First-principles data

PBEsol predicts that Cu2InGaS4 in No. 82 has a unit cell volume of 314.8 Å³ and a number of atoms in the cell of 16.
PBEsol gives LiBC4N4 in No. 215 a unit cell volume of 166.2 Å³, a number of atoms in the cell of 10 and a volume per atom of 16.62 Å³.
r2SCAN+rVV10 gives Mg3O2(TeO3) in P21 a unit cell volume of 885.6 Å³ and a number of atoms in the cell of 72.
PBE+U predicts that TlFeSi3O8 in No. 2 has a unit cell volume of 406.9 Å³, a number of formula units Z of 2 and a volume per atom of 15.65 Å³.
LDA gives CaSn3Te4 in Pm-3m a unit cell volume of 247.2 Å³ and a number of formula units Z of 1.
PET-OMat-S (machine-learned potential) predicts that Hf4FeCuP2 in Pm has a unit cell volume (8 atoms) of 131.7 Å³.
r2SCAN predicts that LaCuOS in No. 129 has a unit cell volume (8 atoms) of 135.2 Å³.
PBEsol predicts that Ba2MgS2BrCl in I4mm has a unit cell volume (Z = 2) of 386.9 Å³.
r2SCAN gives 3C-GeC a unit cell volume of 95.28 Å³ and a number of formula units Z of 4.
r2SCAN predicts that WNi3Ga2 in P4/mmm has a unit cell volume of 73.64 Å³, a number of atoms in the cell of 6 and a volume per atom of 12.27 Å³.
PET-OMAD-S (machine-learned potential) gives rocksalt ScN in No. 225 a unit cell volume (Z = 4) of 89.09 Å³ and a volume per atom of 11.14 Å³.
MACE-MPA-0 (machine-learned potential) predicts that K2W2O7 in No. 14 (remark: doubtful) has a unit cell volume of 341.8 Å³ and a number of formula units Z of 2.
r2SCAN predicts that InGaAsSb in P2221 has a unit cell volume of 229.7 Å³ and a number of formula units Z of 2.
SCAN gives CdTe a unit cell volume of 278.6 Å³, a number of formula units Z of 4 and a volume per atom of 34.82 Å³.
PBEsol gives Na3PO4 in Pmn21 a unit cell volume of 219.2 Å³, a number of formula units Z of 2 and a volume per atom of 13.70 Å³.
LDA predicts that h-MgO has a unit cell volume (4 atoms) of 43.53 Å³.
r2SCAN+U+rVV10 predicts that Ti3SeBr4Cl3 in P3 has a unit cell volume of 283.1 Å³, a number of formula units Z of 1 and a volume per atom of 25.74 Å³.
PBEsol predicts that Mn11FePt4Pd2Ni2 in I4mm (remark: doubtful) has a unit cell volume (40 atoms) of 526.2 Å³ and a volume per atom of 13.15 Å³.
LDA gives BaNd2CuO5 in P4/mbm a unit cell volume (18 atoms) of 249.8 Å³ and a volume per atom of 13.88 Å³.
MS-PBEl gives GeO2 in No. 141 a unit cell volume of 126.9 Å³ and a number of atoms in the cell of 12.
PBEsol predicts that Ba2TiVS6 in No. 164 has a unit cell volume (10 atoms) of 214.2 Å³.
HSE06 gives LaYRu2CSi2 in No. 8 a unit cell volume of 246.7 Å³ and a number of formula units Z of 2.
PBEsol gives Y3AlN in No. 221 a unit cell volume (Z = 1) of 105.5 Å³.
HSE06+D3 predicts that NaInTe2 in I-42d has a unit cell volume of 556.5 Å³ and a number of atoms in the cell of 16.
r2SCAN gives FeBe5 in No. 216 a unit cell volume (Z = 4) of 202.3 Å³.
LDA predicts that AuAg in No. 123 has a unit cell volume (2 atoms) of 32.81 Å³.
HSE06 predicts that Lu7Ag6F27 in No. 174 has a unit cell volume of 1022 Å³ and a number of atoms in the cell of 80.
PET-OMAD-S (machine-learned potential) gives Hf2RuPd in No. 225 a unit cell volume (16 atoms) of 274.4 Å³.
PBEsol gives Mn2Fe4CoNi4Pd in Pmm2 a unit cell volume of 133.8 Å³ and a number of formula units Z of 1.
PBEsol gives HgBe3S2Te2 in No. 156 a unit cell volume of 166.8 Å³ and a number of formula units Z of 1.
r2SCAN predicts that Cm3O in P-3m1 has a unit cell volume (8 atoms) of 218.9 Å³ and a volume per atom of 27.36 Å³.
SCAN predicts that ordered Sc0.25In0.75N in No. 215 has a unit cell volume of 122.1 Å³, a number of atoms in the cell of 8 and a volume per atom of 15.26 Å³.